First-principles data

Compound; Space group; Case; Theory; Remark; Result
Fm-3m Ag(100) on F-43m GaAs(100), fit 2; -; -; r2SCAN+rVV10; -; "shortest film–substrate distance 2.67 Å; interface dipole potential -0.323 eV"
monoclinic Pd5Sn; C2/m, no. 12; -; r2SCAN; -; "elastic modulus c44 55.9 GPa; elastic modulus c55 41.6 GPa; elastic modulus c66 66.0 GPa; elastic modulus c15 30.5 GPa; elastic modulus c25 -4.9 GPa; elastic modulus c35 -25.7 GPa"
trigonal Sc2PdAl6; P-3m1, no. 164; -; r2SCAN; -; E_f -0.52 eV atom⁻¹
monoclinic La3AgO6; P2/m, no. 10; Ag-on-La antisite, 2n position, fractional coordinates 0.39, 0.5, 0.23; r2SCAN with HSE06 band edges; further charges may be stable; "transition level ε(−/0) measured from the VBM 2.07 eV; transition level ε(−/0) measured down from the CBM 0.40 eV"
a-Si-H-N (35 at.% H and 19 at.% N, balance Si, 1.956 g/cc); -; -; r2SCAN+rVV10; a learned potential made the glass; "vibrational specific heat (harmonic, T = 100 K) 0.288 J g⁻¹ K⁻¹; vibrational specific heat (harmonic, T = 150 K) 0.464 J g⁻¹ K⁻¹; vibrational specific heat (harmonic, T = 200 K) 0.619 J g⁻¹ K⁻¹; vibrational specific heat (harmonic, T = 250 K) 0.752 J g⁻¹ K⁻¹; vibrational specific heat (harmonic, T = 300 K) 0.863 J g⁻¹ K⁻¹; vibrational specific heat (harmonic, T = 400 K) 1.03 J g⁻¹ K⁻¹"
Mn2O3; R-3; -; r2SCAN+U; -; "effective mass of conduction electrons within the a–b plane 2.9 m0; electron effective mass me* along the c direction 17 m0"
monoclinic C4H8ClN; P21/c, no. 14; -; HSE06; -; calculated band gap Eg 6.83 eV
Ti5Ir4Pd; P4/mmm; -; r2SCAN; -; "per-atom electron population of the occupied Ti(3d) states 2.8; DOS-weighted average of E − EF over occupied Ti 3d states -2.64 eV; per-atom electron population of the occupied Ir(5d) states 8.0; DOS-weighted average of E − EF over occupied Ir 5d states -3.66 eV; per-atom electron population of the occupied Pd(4d) states 9.3; DOS-weighted average of E − EF over occupied Pd 4d states -3.80 eV"
strontianite (SrCO3); Pnma, no. 62; substitutional N impurity at the O site, 4c site (0.1, 0.25, 0.59); r2SCAN with HSE06 band edges; further charges may be stable; "transition level ε(−/0) measured from the VBM 3.10 eV; transition level ε(−/0) measured down from the CBM 3.34 eV"
cubic CaNb31N32; Pm-3m, no. 221; (100) surface; r2SCAN; -; E_surf 1.06 J m-2
rhombohedral Cs3Rb3MnCl8; R-3m, no. 166; -; r2SCAN+U+rVV10; -; "principal component of the electric field gradient at the cesium site -8.94 ×10²¹ V/m²; quadrupole asymmetry parameter for cesium 0.91; size of the Cs NMR quadrupolar coupling CQ 0.741 MHz; highest nuclear quadrupole resonance frequency of cesium 0.145 MHz; principal component of the electric field gradient at the rubidium site 4.51 ×10²¹ V/m²; quadrupole asymmetry parameter for rubidium 0.49"
rhombohedral RbNaTlBi; R3m, no. 160; -; r2SCAN+rVV10; -; CBM effective mass 0.31 m0